Simulation summary

At the r2SCAN+SOC level, electrons in BaAl2Te4 (P4/nbm) shows a Seebeck coefficient (1e+18 cm⁻³ doping, 300 K) of -348 uV/K, a Seebeck coefficient (1e+19 cm⁻³ doping, 300 K) of -164 uV/K and a Seebeck coefficient (1e+20 cm⁻³ doping, 300 K) of -54 uV/K.
At the r²SCAN level, a (110) slab of Pd4Sb (I4/m) (terminated by Sb over Pd) shows a WF of 4.73 eV.
According to r2SCAN+rVV10, a-In0.42Zn0.33Sn0.25O1.46 (remark: a learned potential made the glass) has an electronic dielectric constant of 4.42 and a static dielectric constant κ of 16.9.
According to r2SCAN+rVV10, MgH2F14As2 (P-1) has an E_above_hull of 7 meV per atom, an E_coh of 3.74 eV/atom and a density of 3.28 g cm⁻³.
According to r2SCAN+rVV10, In2Sb (P-3m1) has a theoretical Eg (with SOC) of 0.00 eV.
According to r2SCAN+D3(BJ), C3H6N10O3 (P1) (at 6 GPa) has a volume change of -15.82 %.
At the PBEsol+DMFT at 300 K with a fixed double counting, paramagnetic level, CoNiCu3 (R3m) (double counting: fixed, bands: pbesol, kelvin: 300) shows a DMFT spectral gap in the paramagnetic state of 0.0 eV, a DMFT mass enhancement of 2.70, a γ_DMFT per f.u. of 56.5 mJ/(mol K²), a largest screened local moment along one axis from paramagnetic DMFT of 0.80 μ_B and a largest equal-time local moment along one axis in DMFT of 1.65 μ_B.
At the PBEsol level, a (010) slab of PbK2SSe (P21/m) (thickness t = 10.8 Å) shows a theoretical energy gap of 1.56 eV.
According to r2SCAN+rVV10, Ba3SeS2 (P-3m1) (temperature: 300 K) has a median heat-carrier MFP of 37 nm, a median speed of heat-carrying phonons of 1.9 km/s and a median phonon lifetime (heat-carrying modes) of 17 ps.
According to PBEsol, Cr2MoFe6Si3 (Immm) has an electronic DOS in a window of about ±0.4 eV centered on the Fermi energy of 1.018 states/eV per atom, a spin polarization near the Fermi level of 78.36 %, a highest Gamma-point phonon wavenumber of the calculated cell of 387.4 1/cm and a maximum atom-resolved spin moment of 1.486 μ_B.
At the PBE0 level, a Ti substitutional on Zn (TiZn) (site 3 of 8) in ZnS (zinc sulphide) (P3m1) (1 out of 24) shows a theoretical E_gap (HOMO-LUMO) of 2.269 eV, a net magnetic moment of the simulation cell (spin only) of 2 μ_B and a maximum atom-resolved spin moment of 1.554 μ_B.
At the DD-RSH-CAM level, the Se vacancy (VSe) in Re3TlSe4Cl2 (P-1) (Wyckoff position 2i (0.46, 0.86, 0.9)) shows an ε(2+/1+) − Ev of 0.10 eV, an Ec − ε(2+/1+) of 2.33 eV, an ε(1+/0) − Ev of 0.69 eV and an Ec − ε(1+/0) of 1.74 eV.
At the r2SCAN with HSE06 band edges level, interstitial H in BaAl4S7 (Pmn21) shows an ε(1+/1-) − Ev of 2.35 eV and an Ec − ε(1+/1-) of 1.80 eV.
At the HSE06 level, half-Heusler niobium iron antimonide shows a theoretical minimum direct energy gap of 2.13 eV.
According to r2SCAN with HSE06 band edges, a N substitutional on O (NO) in double perovskite WCaSr2O6 (P21/c) (Wyckoff 4e, x = 0.27, y = 0.73, z = 0.45) (remark: further charges may be stable) has a no. of unpaired electrons for defect charge +3 of 0.00, a no. of unpaired electrons for defect charge +2 of 1, a no. of unpaired electrons for defect charge 0 of 1 and a no. of unpaired electrons for defect charge -1 of 0.00.
At the r2SCAN+rVV10 level, TiPb15O17 (Pmm2) shows a K0 of 39 GPa.
At the r²SCAN level, Os3As2S4 (P21/c) shows a shear modulus G of 125 GPa and a Young's modulus of 305 GPa.
According to r2SCAN+rVV10 and r2SCAN, NbSeO5 (P1) has a maximum thickness-shear electromechanical coupling coefficient k² of 11.5 %, a largest effective e31 of a substrate-clamped film of 1.00 C m⁻² and a highest piezoelectric harvester figure of merit of 6.1 GPa.
At the r²SCAN level, AlSc4C2Sb (P-6m2) shows a mean net atomic charge of Sc from Bader analysis of 1.64 e, a mean net atomic charge of Al from Bader analysis of -1.14 e, a mean net atomic charge of C from Bader analysis of -2.22 e and a mean net atomic charge of Sb from Bader analysis of -0.98 e.
At the rVV10 level, Sn3TiS8 (P3m1) shows a theoretical widest band gap in the vicinity of the Fermi level of 0.492 eV and a theoretical E_gap (HOMO-LUMO) of 0.492 eV.
At the r²SCAN level, BiCo13La6 (I4/mcm) shows a magnetic moment of 1.01 μB per atom.
According to r²SCAN, CdK6O4 (P63mc) has a wavenumber of the most intense infrared band of 233 1/cm, an integrated IR intensity (strongest peak) of 890 km/mol, a total infrared intensity of 3715 km/mol and a highest polar LO phonon frequency of 451 1/cm.
According to EV93, the neutral Pd vacancy (VPd) (next to 7 Ag, 1 Mg and 4 Pd) in Ag5Pd6Mg (C2/m) (simulation box of 36 atoms) has an electronic DOS in a window of about ±0.4 eV centered on the Fermi energy of 0.436 states/eV per atom.
At the r²SCAN level, Pd14TiMg (P4/mmm) shows a Ti–Pd nearest-neighbor distance of 2.72 Å, a Pd–Pd nearest-neighbor distance of 2.74 Å and a Mg–Pd nearest-neighbor distance of 2.75 Å.